Calculated properties

formula	symmetry	theory	N_V (300 K) [cm^-3]	energy separation to the next valence band of the same spin [eV]	absolute energy difference between the majority- and minority-spin VBMs [eV]
Cs3Tb3PuS8	R-3m, #166	r2SCAN+rVV10	8.1e+19	0.00	0.42
chromium pentafluoride (CrF5)	C2/c, #15	r2SCAN+U+rVV10	1.3e+21	0.00	1.15
Na2LiCe3S6	C2/m, #12	r²SCAN	2.5e+21	0.00	2.02
Li2NpPuN4	I-4m2, #119	r²SCAN	9.4e+18	0.47	0.81
Al2VF9	P-3m1, #164	r2SCAN+U	1.8e+21	0.01	2.97
Rb3NpTi2O8	P-3m1	r²SCAN	1.2e+20	0.62	1.65
EuSbO4	P2_1/c, #14	r²SCAN	4.2e+20	0.00	0.77
BaTi6O12	C2/m, #12	r2SCAN+U	5.8e+20	0.00	2.88
Cs3La3PuO8	R-3m, #166	r²SCAN	2.5e+20	0.01	1.74
C14H16CuN6S2	Cmc21	r2SCAN+rVV10	6.7e+19	0.07	0.07
U2NpN6	C2/m, #12	r²SCAN	7e+19	0.72	0.57
Rb2CoPu3O12	R-3m, #166	r²SCAN	1.1e+21	0.01	0.34
NaVCl4	C2/c	r2SCAN+U+rVV10	6.8e+19	0.16	0.81
LiCeI3	P2_1/m, #11	r2SCAN+U	5.4e+19	0.08	2.75
AlCr2VS6	R3, #146	r²SCAN	3.7e+20	0.04	0.31
CsCrUS4	P-1	r2SCAN+rVV10	4.8e+20	0.01	1.34